{"formula": "MgZnO2", "sg": "C2/m", "case": "-3% biaxial strain in the (001) plane", "xc": "DFT-PBEsol", "mean electron mass [m_e]": 0.28}
{"formula": "Ga2SbSe4", "sg": "P4/nnc", "case": "Br_Se center", "xc": "r²SCAN+rVV10 with HSE06 band edges", "zero phonon line (hole capture at charge -3) [eV]": 1.55, "relaxation energy (hole capture at charge -3) [eV]": 0.19, "mean phonon energy (hole capture at charge -3) [meV]": 21, "lower bound on the Huang Rhys factor (hole capture at charge -3)": 9.1, "classical barrier to nonradiative capture (hole capture at charge -3) [eV]": 2.46, "emission peak if radiative (hole capture at charge -3) [eV]": 1.36}
{"formula": "Pd4AuSn", "sg": "C2/m", "case": "+0.75% [001] uniaxial strain", "xc": "DFT-HSE06", "density of states within about 0.2 eV of the Fermi level [states/eV per atom]": 0.292, "energy relative to the unstrained cell [meV/atom]": 0.201, "uniaxial stress, positive in tension [GPa]": 0.560}
{"formula": "Y2CoIrB2N2", "sg": "P-4m2", "xc": "DFT-r2SCAN", "net moment [μB/atom]": 0.0}
{"formula": "Nb(110)/Mo3Ga(110)", "xc": "r²SCAN+rVV10", "work of separation [J/m²]": 4.69, "shortest distance across [Å]": 2.49, "contact potential [eV]": 0.832}
{"formula": "Na2PbCdCl6", "sg": "R3", "xc": "OFR2", "hole mass (harmonic mean over directions) [m_e]": 1.885}
{"formula": "Rb2Hg7", "sg": "P-3m1", "xc": "DFT-r2SCAN", "superconducting temperature at other mu star (0.10) [K]": 2.0, "superconducting temperature at other mu star (0.16) [K]": 1.3}
{"formula": "Tl3Co2Cl8", "sg": "C2/m", "xc": "r²SCAN+U+rVV10", "electrons per atom (filled shells, Tl 6s)": 1.9, "band centre from the Fermi level (filled shells, Tl 6s) [eV]": -3.07, "electrons per atom (filled shells, Tl 6p)": 0.7, "electrons per atom (filled shells, Co 3d)": 7.2, "band centre from the Fermi level (filled shells, Co 3d) [eV]": -3.45, "electrons per atom (filled shells, Cl 3p)": 5.5}
{"formula": "MgFeAg2", "sg": "P4/mmm", "xc": "DFT-r2SCAN", "energy of formation [eV/atom]": -0.1}
{"formula": "SrCuCoF6", "sg": "C2", "xc": "r²SCAN+U", "shear modulus [GPa]": 22.6, "Young's modulus [GPa]": 61.0, "Poisson ratio": 0.35, "density [g/cm³]": 4.20, "hydrostatic bulk modulus [GPa]": 68.6, "universal anisotropy index": 2.0}
{"formula": "Rb3ScU2Se6", "sg": "C2/m", "xc": "r²SCAN+rVV10", "energy of formation [eV/atom]": -1.7}
{"formula": "Sc5Ni2PtIn2", "sg": "P4/mbm", "xc": "DFT-r2SCAN", "quadrupole coupling size (In) [MHz]": 110, "highest NQR line (In) [MHz]": 18.1}